Calculated properties

At the PBEsol+DMFT level, Cu₃S₂Cl₂ (I2₁3, no. 199) shows an electronic specific heat coefficient of 11.466 mJ/(mol K²).

According to r2SCAN+rVV10, Pd2InF8 (C2/m) has an energy above the convex hull of 85 meV atom⁻¹, an atomization energy per atom of 3.58 eV/atom, a density of states at the Fermi energy of 0.11 per eV per atom, a bare Sommerfeld coefficient of 2.8 mJ/(mol K²) and a density of 5.46 g/cm^3.

According to r2SCAN+rVV10, Al₀.₆₂P₀.₂₅Na₀.₁₃O₁.₆₂ glass (remark: a learned potential made the glass) has a vibrational entropy at 300 K of 1.82 k_B per atom and an E_ZPE of 94.0 meV atom⁻¹.

According to r²SCAN, W₂Ni₈Pt (C2/m, no. 12) has an energy above the convex hull of 52 meV atom⁻¹, an atomization energy per atom of 5.40 eV/atom, a density of states at the Fermi energy of 0.74 per eV per atom, a bare Sommerfeld coefficient of 19.0 mJ/(mol K²), a density of 13.21 g/cm^3 and a ΔH_f (incl. SOC) of -0.044 eV/atom.

According to r²SCAN, WPd₆Au (P4/mmm, no. 123) has an energy above the convex hull of 0.0 meV atom⁻¹, an atomization energy per atom of 4.61 eV/atom, a density of states at the Fermi energy of 0.34 per eV per atom, a bare Sommerfeld coefficient of 6.32 mJ/(mol K²), a density of 13.92 g/cm^3 and a ΔH_f (incl. SOC) of -0.108 eV/atom.

When ZrO2 (tetragonal, P42/nmc) at ambient pressure is measured, the linear thermal expansion coefficient is 10 10⁻⁶/K (ceramic, yttria-stabilised (Y-TZP)), the linear thermal expansion coefficient is 10.5 10⁻⁶/K (273 to 1273 K), the linear thermal expansion coefficient is 11.4 10⁻⁶/K (along c, yttria-stabilised) and the heat capacity is 51.6 J/(mol K) (ceramic, 298 K). According to r²SCAN, ZrO2 (P42/nmc) (at 15 GPa) has a lowest q = 0 optical phonon frequency ν_opt (minus sign if imaginary) of 162.4 cm-1, an average linear thermal expansion coefficient at 300 K of 6.378 10⁻⁶/K, a basal-plane linear expansion coefficient α_⊥ at 300 K of 5.973 10⁻⁶/K, a CTE ∥ c at 300 K of 7.188 10⁻⁶/K, a Grüneisen constant γ at 300 K of 1.764 and a heat capacity at 300 K under constant pressure of 54.66 J/(mol K).

According to a learned potential, harmonic, at constant volume, without any electrons' part, on a structure that the potential relaxed and DFT didn't, Mg₈Cd₁₆Zn₇MnSe₃₂ (I-4, no. 82) (element: Mn) has a MLIP harmonic C_V(298 K) of 1510 J/(mol K).

According to PBEsol+DMFT, TaNbCo4 (P63mc) has an electronic specific heat coefficient of 36.780 mJ/(mol K²).

At the r²SCAN level, YNiPtGa (P6₃mc, no. 186) shows an energy above the convex hull of 75 meV atom⁻¹, an atomization energy per atom of 5.17 eV/atom, a density of states at the Fermi energy of 0.58 per eV per atom, a bare Sommerfeld coefficient of 5.48 mJ/(mol K²), a density of 9.75 g/cm^3 and a ΔH_f (incl. SOC) of -0.833 eV/atom.

At the r²SCAN level, HfCoIr (Imma) shows an energy above the convex hull of 89 meV atom⁻¹, an atomization energy per atom of 6.68 eV/atom, a density of states at the Fermi energy of 0.47 per eV per atom, a bare Sommerfeld coefficient of 3.30 mJ/(mol K²), a density of 15.59 g/cm^3 and a ΔH_f (incl. SOC) of -0.628 eV/atom.

According to PBEsol+DMFT, CrCo3 (Pmmm) has an electronic specific heat coefficient of 29.056 mJ/(mol K²).

According to PBEsol+DMFT, a (10-10)-cut slab of Co₃AuSn₂ (ca. 11 Å thick, in the ordered crystal's own setting, outermost Sn sites occupied by Si) has an electronic specific heat coefficient of 53.724 mJ/(mol K²).

At the r²SCAN level, ScHf2Zr4Ti (P4/mmm) shows an energy above the convex hull of 117 meV atom⁻¹, an atomization energy per atom of 5.43 eV/atom, a density of states at the Fermi energy of 1.51 per eV per atom, a bare Sommerfeld coefficient of 28.40 mJ/(mol K²), a density of 7.56 g/cm^3 and a ΔH_f (incl. SOC) of 0.091 eV/atom.

At the r2SCAN, harmonic, at constant volume level, pyrochlore La₂Sn₂O₇ shows a harmonic vibrational heat capacity at 298 K calculated with r2SCAN of 219 J/(mol K).

According to r²SCAN, Mn₅Co₆Si (Immm, no. 71) has an energy above the convex hull of 49 meV atom⁻¹, an atomization energy per atom of 4.34 eV/atom, a density of states at the Fermi energy of 0.49 per eV per atom, a bare Sommerfeld coefficient of 13.8 mJ/(mol K²) and a density of 8.06 g/cm^3.

At the r²SCAN level, HfAu (P4/nmm, no. 129) shows a constant-volume heat capacity at 50 K of 24.0 J/(mol K), a constant-volume heat capacity at 100 K of 40.4 J/(mol K), a constant-volume heat capacity at 200 K of 47.2 J/(mol K), a constant-volume heat capacity at 298 K of 48.6 J/(mol K), a constant-volume heat capacity at 600 K of 49.6 J/(mol K) and a constant-volume heat capacity at 1000 K of 49.8 J/(mol K).

According to PBEsol+DMFT, RuCo₂Al (Fm-3m, no. 225) has an electronic specific heat coefficient of 113.20 mJ/(mol K²).

According to PBEsol+DMFT, Ni5CuSb2 (R-3m) has an electronic specific heat coefficient of 14.424 mJ/(mol K²).

According to r²SCAN, Pt6Zn5Ge (Immm) has an energy above the convex hull of 89 meV atom⁻¹, an atomization energy per atom of 4.29 eV/atom, a density of states at the Fermi energy of 0.26 per eV per atom, a bare Sommerfeld coefficient of 7.3 mJ/(mol K²), a density of 15.09 g/cm^3 and a ΔH_f (incl. SOC) of -0.479 eV/atom.

At the PBEsol+DMFT level, Rh5Co7 (P3m1) shows an electronic specific heat coefficient of 157.9 mJ/(mol K²).

According to PBEsol+DMFT, TiAlO₃ (R-3, no. 148) (under biaxial strain of -0.5% in the (0001) plane) has an electronic specific heat coefficient of 21.850 mJ/(mol K²).

According to PET-OMAD-S (machine-learned potential), SrCuAs (P6₃/mmc, no. 194) has a lowest q = 0 optical phonon frequency ν_opt (minus sign if imaginary) of 78.56 cm-1, an average linear thermal expansion coefficient at 300 K of 16.74 10⁻⁶/K, a Grüneisen constant γ at 300 K of 1.561, a heat capacity at 300 K under constant pressure of 73.83 J/(mol K) and an entropy at 298.15 K of 114.90 J/(mol K).

According to r²SCAN, Sc₄CoCu (P4/mmm, no. 123) has an energy above the convex hull of 20 meV atom⁻¹, an atomization energy per atom of 4.30 eV/atom, a density of states at the Fermi energy of 0.62 per eV per atom, a bare Sommerfeld coefficient of 8.70 mJ/(mol K²) and a density of 4.28 g/cm^3.

At the PBEsol+DMFT level, MgFe2SiP (I4mm) shows an electronic specific heat coefficient of 14.200 mJ/(mol K²).

According to r²SCAN, Zr₂Cu₄As₅ (I4/mmm, no. 139) has an energy above the convex hull of 36 meV atom⁻¹, an atomization energy per atom of 4.24 eV/atom, a density of states at the Fermi energy of 0.22 per eV per atom, a bare Sommerfeld coefficient of 5.7 mJ/(mol K²) and a density of 7.46 g/cm^3.

According to r²SCAN, SrAg5In2 (Immm) has an energy above the convex hull of 82 meV atom⁻¹, an atomization energy per atom of 2.77 eV/atom, a density of states at the Fermi energy of 0.37 per eV per atom, a bare Sommerfeld coefficient of 6.88 mJ/(mol K²) and a density of 7.78 g/cm^3.

According to a learned potential, harmonic, at constant volume, without any electrons' part, on a structure that the potential relaxed and DFT didn't, MgMnF₆ (R-3, no. 148) has a MLIP harmonic C_V(298 K) of 155.2 J/(mol K).

At the r²SCAN level, BaIrZnAl2 (P4/mmm) shows an energy above the convex hull of 67 meV atom⁻¹, an atomization energy per atom of 4.10 eV/atom, a density of states at the Fermi energy of 0.42 per eV per atom, a bare Sommerfeld coefficient of 4.95 mJ/(mol K²), a density of 6.55 g/cm^3 and a ΔH_f (incl. SOC) of -0.534 eV/atom.

According to r²SCAN, Ti3Mo2Ni (P4/mmm) has an energy above the convex hull of 54 meV atom⁻¹, an atomization energy per atom of 5.16 eV/atom, a density of states at the Fermi energy of 1.03 per eV per atom, a bare Sommerfeld coefficient of 14.52 mJ/(mol K²) and a density of 7.29 g/cm^3.

At the r²SCAN level, LaNi₄Al (Cmmm, no. 65) shows an energy above the convex hull of 0.0 meV atom⁻¹, an atomization energy per atom of 4.77 eV/atom, a density of states at the Fermi energy of 0.37 per eV per atom, a bare Sommerfeld coefficient of 5.28 mJ/(mol K²) and a density of 7.57 g/cm^3.

At the r²SCAN level, the Cu₁₀Sn₃ phase shows an excess volume relative to the pure elements of -8.57 %, a ΔH_f of 2.46 kJ/mol and an E(compound) − E(competing phases) of 32 kJ/mol.

According to r²SCAN, the PdSn₂ phase has an excess volume relative to the pure elements of -6.52 %, a ΔH_f of -121.5 kJ/mol, an E(compound) − E(competing phases) of -7.2 kJ/mol, an E of 89.1 GPa, a bulk modulus of 93 GPa and a shear modulus of 33 GPa.